* HfSe in No. 194: MS-PBEl cell volume 75.79 Å³, number of formula units Z 2
* BiSb₃STe₅ in No. 6: rVV10 cell volume V (Z = 1) 332.3 Å³
* MoRe₂Se₄ in No. 1: PET-OMat-S+D3(BJ) (machine-learned potential) volume of the conventional unit cell 288.4 Å³, number of formula units Z 2
* In₂Ga₃AsSb₄ in No. 160: DFT (LDA) cell volume V (hexagonal axes) 868.3 Å³, number of atoms in the cell 30, volume per atom 28.94 Å³
* LaMg₄Ga₃ in No. 123: DFT-r2SCAN unit-cell volume (8 atoms) 180.4 Å³
* Na2AgBr3 in P-3m1: optB86b-vdW cell volume V (Z = 1) 152.5 Å³
* Co₂Rh in No. 194: DFT-r2SCAN unit cell volume (Z = 4) 143.8 Å³
* InBiS3 in Cmc21: rVV10 conventional cell volume 518.8 Å³, number of atoms in the cell 20
* Fe₂P in No. 140: DFT-PBEsol conventional cell volume 129.8 Å³, number of formula units Z 4
* CrNiAs in No. 189: DFT-PBEsol unit cell volume 115.3 Å³, number of formula units Z 3, volume per atom 12.81 Å³
* 4H-SrMnO₃ in No. 194: DFT-PBE (remark: not the ground state) conventional cell volume 241.1 Å³, number of formula units Z 4
* SrMo₂O₄(PO₄)₂ in No. 14: DFT-r2SCAN unit cell volume 443.0 Å³, number of formula units Z 2, volume per atom 13.03 Å³
* Mg4Rh5Zn in P4/mmm: DFT-PBEsol unit cell volume 143.4 Å³, number of formula units Z 1, volume per atom 14.34 Å³
* Mn₂Pb₃Se₃Te₂ in No. 166: DFT-PBEsol conventional cell volume (hexagonal axes) 786.4 Å³, number of atoms in the cell 30
* CaMnSi in No. 129: MACE-MPA-0 (machine-learned potential) (remark: doubtful: it relaxed to a cell whose proportions differ from the given one's by over 8%) volume of the conventional unit cell 124.5 Å³, number of atoms in the cell 6
* Co₃NiC₂ in No. 6: SevenNet-0 (machine-learned potential) unit cell volume 55.63 Å³, number of atoms in the cell 6